DFT results

1. HfTi4Rh5 in P4/mmm: DFT (r2SCAN) unit cell volume (10 atoms) 152.1 Å³
2. CuAuPt2 in P6_3/mmc: EAM (force field) unit cell volume 116.4 Å³, number of formula units Z 2
3. NiFeMn2 in Pmm2: DFT (PBEsol) unit cell volume (4 atoms) 40.59 Å³
4. BaSi2 in P4_332: PET-OMat-S (machine-learned potential) conventional cell volume 310.5 Å³, number of formula units Z 4
5. Mo2WNb in P4/mmm: MACE-MPA-0 (machine-learned potential) unit cell volume 65.78 Å³, number of formula units Z 1
6. RuGeS in Pmn2_1: DFT (PBE) unit cell volume (Z = 2) 97.02 Å³
7. SmLa2K3S6 in C2/m: r²SCAN+rVV10 volume of the unit cell 671.5 Å³, number of formula units Z 2
8. IrSb3Se3S5 in Cm: rev-vdW-DF2 conventional cell volume 561.5 Å³, number of formula units Z 2
9. MgCdHgTe3 in Imm2: DFT (PBE) volume of the unit cell 424.4 Å³, number of atoms in the cell 12, volume per atom 35.37 Å³
10. GaIn4N5 in R-3m: DFT (PBEsol) unit cell volume (hexagonal axes, 30 atoms) 358.1 Å³
11. KH2PO4 in P-1: r²SCAN+rVV10 unit-cell volume (32 atoms) 376.0 Å³
12. Ni2MnLu2 in Immm: DFT (PBEsol) unit-cell volume (Z = 2) 167.4 Å³
13. Pt3SrO6 in Cmmm: DFT (r2SCAN) unit-cell volume (Z = 2) 247.2 Å³, volume per atom 12.36 Å³
14. Ca2MnPuO6 in R-3: r²SCAN+U unit cell volume (hexagonal axes, Z = 3) 378.0 Å³
15. HfRh in P21/m: hybrid DFT (HSE06) (remark: doubtful) unit cell volume (Z = 2) 70.12 Å³
16. Y4SeS3Te2 in C2: hybrid DFT (HSE06) conventional cell volume 613.3 Å³, number of atoms in the cell 20
17. ScCa3Te4 in Cmmm: r²SCAN+rVV10 volume of the conventional unit cell 477.4 Å³, number of atoms in the cell 16
18. Cd2Pb4SeTe5 in P3m1: PET-OMat-S (machine-learned potential) unit cell volume 386.5 Å³, number of formula units Z 1, volume per atom 32.20 Å³
19. Ca4AsSeSCl in I-4m2: DFT (PBEsol) volume of the unit cell 389.5 Å³, number of atoms in the cell 16
20. L12 Al3Ta: hybrid DFT (HSE06) cell volume 62.82 Å³, number of atoms in the cell 4, volume per atom 15.71 Å³
21. Sb in Pm-3m: r²SCAN+rVV10 volume of the unit cell (1 atom) 29.08 Å³
22. InPt2P in P-4m2: r²SCAN+rVV10 cell volume V 85.56 Å³, number of formula units Z 1, volume per atom 21.39 Å³
23. orthorhombic ScGdO3: RPBE cell volume 262.0 Å³, number of formula units Z 4
24. NaBiS2 in R-3m: r²SCAN+rVV10 cell volume V (hexagonal axes) 281.8 Å³, number of formula units Z 3
25. Co4Sc3Si4 in Immm: DFT (r2SCAN) cell volume V (22 atoms) 311.7 Å³
26. CrMnCuO4 in Imma: DFT (r2SCAN) unit cell volume (Z = 4) 282.5 Å³
27. Ni2IrTa in P4/mmm: hybrid DFT (HSE06) cell volume 51.88 Å³, number of atoms in the cell 4
28. AuSiAs in R3m: HSE06+D3 unit cell volume (hexagonal axes, Z = 3) 195.0 Å³
29. ZrSi5C6 in P31m: PET-OMAD-S+D3(BJ) (machine-learned potential) volume of the unit cell 131.6 Å³, number of formula units Z 1, volume per atom 10.97 Å³
30. WIrO5 in Pmmm: r²SCAN+rVV10 unit-cell volume (7 atoms) 84.91 Å³
31. BiIn3ZnTe4 in P1: DFT (r2SCAN) unit cell volume (Z = 1) 319.8 Å³, volume per atom 35.53 Å³
32. orthorhombic CaCl2 in Pnnm: DFT (PBEsol) unit cell volume (6 atoms) 163.1 Å³